First-principles data

DFT-PBEsol run on Au5Pu (space group #191) finished: ΔH_f = -0.26 eV atom⁻¹
DFT (r2SCAN) run on AsBGeO12Ta2Tl2 (space group #19) finished: density = 7.13 g/cc, E_compound − E_competing phases = 24 meV/atom, cohesion energy = 5.71 eV atom⁻¹
DFT (r2SCAN) run on La2CoRuGe2 (space group P-4m2) finished: La 5d contribution to N(E_F) in states per eV per La atom = 0.65, La 4f contribution to N(E_F) in states per eV per La atom = 0.058, Co 3d contribution to N(E_F) in states per eV per Co atom = 0.28, Ru 4d contribution to N(E_F) in states per eV per Ru atom = 0.44, Ge 4s contribution to N(E_F) in states per eV per Ge atom = 0.007, Ge 4p contribution to N(E_F) in states per eV per Ge atom = 0.24
PET-OMat-S (machine-learned potential) run on Pb3Pt5 (space group #65) (remark: doubtful: it relaxed to a cell whose proportions differ from the given one's by over 8%; without LO-TO splitting) finished: highest Γ-point phonon frequency = 133 1/cm
DFT (r2SCAN) run on Gd5La3O12 (space group #24), 300 K finished: phonon thermal conductivity in the a direction inside one 100 nm grain = 3.6 W/(m K), lattice thermal conductivity along the b axis within a single 100 nm grain = 3.5 W/(m K), κ_L ∥ c (within one 100 nm grain) = 3.6 W/(m K)
EAM (force field) run on CuNi2 (space group #164), under biaxial strain of -1.5% in the (0001) plane finished: energy difference ΔE with respect to the unstrained lattice = 6.017 meV/atom, average in-plane stress (tensile positive) = -5.963 GPa
r2SCAN+U run on Ni2.167Co0.833V2O8 (space group #64), randomly mixed alloy finished: ΔH_f = -1.90 eV atom⁻¹
r2SCAN and r2SCAN+rVV10 run on Te2TlTm (space group #166) finished: high-frequency dielectric constant = 8.95, lattice contribution to the static dielectric constant = 11.4, real part of the refractive index = 2.99, linear birefringence = 0.118, reflectivity below the band gap = 0.249, electronic polarizability α_e = 23.0 Å³ per formula unit
DFT (r2SCAN) run on F6RaTc (space group #166) finished: electron occupation of the 4d subshell per technetium atom = 4.5, occupied Tc 4d band center relative to the valence band maximum = -3.40 eV, electron occupation of the 2p subshell per fluorine atom = 5.6, occupied F 2p band center relative to the valence band maximum = -4.18 eV
revTPSS run on La2STe2 (space group #36), (1 1 0) surface plane, slab thickness = 8.7 Å finished: E_vac − E_CBM = 3.69 eV
hybrid DFT (HSE06) run on Ce2Cs3Se6Y (space group #12) finished: calculated E_g = 2.83 eV
AM05 run on AsGa3N2 (space group #156), under biaxial strain of -1% in the (10-10) plane finished: average DOS within approximately ±0.4 eV of the Fermi level = 0.088 states/eV per atom
r2SCAN+rVV10 run on GePuRbS3 (space group #11) finished: magnetic moment per atom = 0.83 μB/atom
DFT-PBEsol run on Al2Au3RhS6 (space group #12) finished: B_0 = 95 GPa
AMSET without the carriers' screening of phonons (r2SCAN's bands fitted to HSE06's, with spin-orbit coupling) run on Ba6LiS6ScTe4 (space group #147), temperature: 600, bands: hse06, carriers: electrons, doping: 19 finished: electron mobility at 600 K (AMSET) = 45 cm2/V·s, electron mobility μ_e at 600 K along the second-highest-mobility axis (AMSET) = 0.0 cm2/V·s, Fröhlich scattering fraction for electrons in the impurity-free crystal at 600 K = 76 %, inverse electron lifetime due to polar phonons in the impurity-free crystal at 600 K = 188.9 per ps, AMSET-calculated mobility at 600 K for an electron concentration of 10¹⁹ cm⁻³ = 39 cm2/V·s, electrical conductivity at an electron concentration of 10¹⁹ cm⁻³ and 600 K (AMSET) = 63 S/cm
r2SCAN shifted to the HSE06 gap run on Cu2LaO4 (space group #88) finished: calculated energy difference ΔE (absorption onset minus band gap) = 0.00 eV, E_onset (direct absorption, α = 10/μm) = 1.96 eV, absorption coefficient at 589 nm from direct transitions = 26 per μm, ideal solar cell efficiency η (thickness L = 0.5 μm, direct absorption) = 27.2 %